Simulation summary

Within r²SCAN, Hf2CdC [Cmcm] is found to have a cell volume of 272.0 Å³ and a number of formula units Z of 4.

WIr3 [Pm-3m] was studied in HISS, where its cell volume equals 56.59 Å³ and its number of atoms in the cell equals 4.

Cu₂CoBr₄ [I-42m] was studied in HSE, where its cell volume equals 372.8 Å³ and its number of formula units Z equals 2.

Within r2SCAN+rVV10, Au₂ReCl₆ [P2/c] is found to have a cell volume of 439.4 Å³ and a number of atoms in the cell of 18.

Within r2SCAN+rVV10, PbBi₂₅MnThSe₁₈S₃ [P1] is found to have a cell volume of 1495 Å³, a number of formula units Z of 1 and a volume per atom of 30.51 Å³.

ScZr₂NbO₈ [I-4] was studied in r²SCAN, where its cell volume (24 atoms) equals 266.6 Å³.

Co2RuPtCu4 [P4mm] was studied in SevenNet-0 (machine-learned potential), where its cell volume (8 atoms) equals 99.14 Å³.

Within r²SCAN, NbSi [P2₁2₁2₁] is found to have a cell volume of 251.7 Å³ and a number of formula units Z of 8.

A15 W₃Si [Pm-3n] was studied in r²SCAN, where its cell volume equals 118.6 Å³ and its number of formula units Z equals 2.

Within vdW-DF-C09, α-germanium monosulfide is found to have a cell volume of 163.5 Å³ and a number of atoms in the cell of 8.

Within PBE+D3(BJ), Ga₆AlAs₃Sb₄ [R3m] is found to have a cell volume (hexagonal axes, Z = 3) of 1115 Å³.

V₃Ta₂TiC₆ [P4mm] was studied in r²SCAN, where its cell volume equals 119.7 Å³, its number of formula units Z equals 1 and its volume per atom equals 9.971 Å³.

Te3CrO12 [Pmm2] was studied in PET-MAD-S 1.6 (machine-learned potential), where its cell volume equals 211.7 Å³ and its number of atoms in the cell equals 16.

LaCo2Ge2 [I4/mmm] was studied in CHGNet 0.3.0 (machine-learned potential), where its cell volume equals 171.6 Å³ and its number of atoms in the cell equals 10.

YNb₃O₆ [R32] was studied in r²SCAN, where its cell volume (hexagonal axes) equals 383.4 Å³, its number of atoms in the cell equals 30 and its volume per atom equals 12.78 Å³.

InB6As7 [R3] was studied in HSE, where its cell volume (hexagonal axes, Z = 3) equals 638.8 Å³.